{"formula": "V2B3", "sg": "Cmcm, No. 63", "xc": "r2SCAN", "distance from vanadium to the furthest atom in its first coordination sphere [Å]": 2.352}